Computed values

Within r2SCAN, Na₂ZnSi₂O₆ (space group C2/c) is found to have a quadrupole coupling size (Zn) of 12.4 MHz, a highest NQR line (Zn) of 3.66 MHz, a field gradient Vzz (Si) of -2.98 ×10²¹ V/m² and a field gradient's asymmetry (Si) of 0.59.
Within r2SCAN with HSE06 band edges, As on Si's site in β-Y2Si2O7 (space group C2/m) (in the growth that favours it most) is found to have a formation energy with Fermi level at valence band top (charge +1) of -2.22 eV, a formation energy with Fermi level at valence band top (charge 0) of 1.96 eV, a formation energy with Fermi level at valence band top (charge -1) of 5.42 eV, a formation energy with Fermi level at valence band top (charge -2) of 11.81 eV and a formation energy with Fermi level at valence band top (charge -3) of 17.14 eV.